Computed values

1. Fm-3m Cu(111)/P21/c Ba2Bi2O5(10-1) interface: r²SCAN+rVV10 (remark: this method failed a lab check: work of separation) work of separation (WoS) 0.760 J/m²
2. Am2SnS5 (Pbam, no. 55): r²SCAN saturation magnetisation μ_0M_s 0.82 T, spin polarization at the Fermi level 100 %
3. SrCa3Ag8Al8 (I4mm, no. 107): PET-MAD-S 1.6 (machine-learned potential) polycrystalline shear wave velocity 1.930 km s⁻¹, θD from elastic constants 234.4 K
4. Y2Ni4PdGa3 (P-4m2): r²SCAN Y 4d PDOS at EF (states/eV/Y atom) 0.51, Ni 3d PDOS at EF (states/eV/Ni atom) 0.44, Pd 4d PDOS at EF (states/eV/Pd atom) 0.26, Ga 4s PDOS at EF (states/eV/Ga atom) 0.057, Ga 4p PDOS at EF (states/eV/Ga atom) 0.37
5. Tl2Te3O7 (P-1), at 300 K: r²SCAN cubic-to-harmonic force ratio in percent at classical thermal displacements 17, % of heat-carrying phonon scattering from 4ph processes 21, wave-like tunneling share of κL in percent 50
6. La6Ag5Al, (010)-oriented film, about 8 Å thick ({110} on the underlying cubic axes), with Mg for the outermost Ag: GGA-PBEsol average nearest-neighbour interatomic distance 3.206 Å, thickness between the outermost atoms 5.901 Å, substituent–host nearest-neighbor distance in the film 3.251 Å
7. Y3C2 (R-3c): r²SCAN ħω_p 1.88 eV, square root of the mean-square Fermi velocity 2.47 ×10⁵ m/s, electrical resistivity times electron MFP 38.6 ×10⁻¹⁶ Ω m², ωp,min 1.14 eV, largest intraband plasma frequency 2.83 eV, ρλ product along the best axis 17.7 ×10⁻¹⁶ Ω m²
8. 3R-WSe2, mobile holes (h⁺): HSE06+SOC Seebeck coefficient S at T = 900 K and doping concentration 1e+18 cm⁻³ 661 uV/K, Seebeck coefficient S at T = 900 K and doping concentration 1e+19 cm⁻³ 464 uV/K, Seebeck coefficient S at T = 900 K and doping concentration 1e+20 cm⁻³ 269 uV/K, Seebeck coefficient S at T = 900 K and doping concentration 1e+21 cm⁻³ 94 uV/K
9. WSeS (P-3m1, no. 164), fluorine dopant on a selenium site (F_Se): r²SCAN+rVV10 with HSE06 band edges number of unpaired electrons per defect of charge +1 0.00, number of unpaired electrons per defect of charge 0 1, number of unpaired electrons per defect of charge -1 0.00
10. P21/m TiS3(001)/R-3c Al2O3(01-12) junction: r²SCAN+rVV10 with HSE06 band edges valence band offset ΔEv (positive if lower in Al2O3) 1.78 eV, conduction band offset ΔEc (positive if lower in Al2O3) -5.33 eV
11. Y2ScTe (Amm2, no. 38): r²SCAN+rVV10 imaginary part of the interband dielectric function at 0.5 eV 46, imaginary part of the interband dielectric function at 0.75 eV 38, imaginary part of the interband dielectric function at 1 eV 37, imaginary part of the interband dielectric function at 1.25 eV 25, imaginary part of the interband dielectric function at 1.5 eV 20, imaginary part of the interband dielectric function at 2 eV 17
12. YMgRhPd (F-43m, no. 216): r²SCAN color coordinate L* 80, a* 0.00, b* coordinate in CIELAB colour space 12, CIELAB chroma C* 12
13. Ag5SF4 (I4/m, no. 87): r²SCAN V/N 15.2 Å^3/atom
14. Zr10CrW (P-1, no. 2): HSE (remark: doubtful: it includes the strain energy of another functional's geometry) enthalpy of formation 0.21 eV per atom
15. SrCuInS3 (Cmcm, no. 63): r²SCAN shifted to the HSE06 gap calculated excess of the optical onset over the energy gap 0.16 eV, absorption threshold for vertical transitions at α = 10 μm⁻¹ 2.56 eV, direct optical absorption coefficient α at λ = 589 nm 3.7 per μm, η_max of an ideal 0.5 μm thick solar cell (direct transitions only) 25.8 %
16. LaZrPd4Al2 (P-6m2): r²SCAN 400–700 nm absorption cross section per volume of a sphere in water in the small-particle limit 17 μm²/μm³, 700–1350 nm absorption cross section per volume of a sphere in water in the small-particle limit 8.9 μm²/μm³
17. TiSeS (P2/m, no. 10): r²SCAN+rVV10 400–700 nm absorption cross section per volume of a sphere in water in the small-particle limit 15 μm²/μm³, 700–1350 nm absorption cross section per volume of a sphere in water in the small-particle limit 4.3 μm²/μm³
18. Pr2O2S (P-3m1, no. 164): r²SCAN dimensionless Fröhlich coupling strength for electrons 1.68, polaron binding energy E_pol (electron) 95 meV, m*_pol (electron) 0.90 m0, hole–LO-phonon Fröhlich coupling αh 2.51, h⁺ polaron binding energy 143 meV, hole effective mass including the polaron correction 2.7 m0
19. Cr2VBO6(001) (P21/c, no. 14): r²SCAN surface energy 1.54 J/m²
20. SrY2F8 (C2, no. 5): r²SCAN shifted to the HSE06 gap 589 nm index of refraction with vibration direction nearly normal to (001) 1.54, principal refractive index at 589 nm (6° from a) 1.55, index of refraction for b-polarized light (589 nm) 1.55
21. OsAsP (P2/m, no. 10): r²SCAN+rVV10 calculated band gap 0.77 eV
22. Mn3FeAl4 (I4/mmm, no. 139), double counting: fixed, bands: pbesol, kelvin: 600: PBEsol+DMFT at 600 K with a fixed double counting magnetic-ion contribution to the states at the poorer edge of the DMFT gap (0 if there is no gap or a wide band sets it) 0.00 %, mean persistent Mn moment (DMFT) 2.64 μ_B
23. SrLaRu2Si2 (P4mm, no. 99): r²SCAN average interband ε₂ between 800 and 2500 nm 18
24. La3MoO7 (P212121, no. 19): r²SCAN+U shifted to the HSE06 gap n(0) 2.20, clamped-ion dielectric permittivity ε(∞) 4.82, real part of the complex refractive index at 589 nm 2.34, birefringence Δn at long wavelengths 0.061, birefringence at 589 nm 0.109, absorption threshold for vertical transitions at α = 1 μm⁻¹ 2.18 eV
25. C8H14K2O12 (P21/c, no. 14): r²SCAN+rVV10 O 2p orbital occupancy per atom 4.8, mean energy of the filled oxygen 2p states measured from the valence band edge -3.01 eV
26. Zr3Ge (I-4, no. 82): r²SCAN bulk modulus K 114 GPa
27. LuPtP (F-43m, no. 216): r²SCAN+rVV10 magnetization M 0.00 μB/atom
28. MgFeCr4O8 (Cm, no. 8): r²SCAN+U and HSE06 second-order elastic constant C44 63.1 GPa, second-order elastic constant C55 67.5 GPa, second-order elastic constant C66 72.6 GPa, second-order elastic constant C15 -12.7 GPa, second-order elastic constant C25 22.0 GPa, second-order elastic constant C35 9.5 GPa
29. Tl3Pm2YSe6 (C2/m, no. 12): r²SCAN+rVV10 shifted to the HSE06 gap (remark: 4f levels left out) calculated excess of the optical onset over the energy gap 1.03 eV, absorption threshold for vertical transitions at α = 10 μm⁻¹ 3.46 eV, direct optical absorption coefficient α at λ = 589 nm 0.00 per μm, η_max of an ideal 0.5 μm thick solar cell (direct transitions only) 4.9 %
30. a-Fe–Co–B (66 at.% Fe, 22 at.% Co and 12 at.% B): r²SCAN (remark: a learned potential made the glass; some cells are partly ordered) density 7.73 g cm⁻³
31. Cs2AcBiTe4 (P2/m, no. 10): MACE-MPA-0 (machine-learned potential) shear modulus (VRH average) 12.99 GPa, VRH Young's modulus 32.75 GPa, largest normal-mode wavenumber at the simulation cell's Brillouin-zone center 125.7 1/cm, Poisson's ratio from the Hill-averaged bulk and shear moduli 0.261, longitudinal wave speed cL in a polycrystal 2.656 km s⁻¹, polycrystalline shear wave velocity 1.512 km s⁻¹
32. Ti4ON3 (Pm-3m, no. 221): r²SCAN ħω_p 7.50 eV, square root of the mean-square Fermi velocity 6.56 ×10⁵ m/s, electrical resistivity times electron MFP 5.83 ×10⁻¹⁶ Ω m²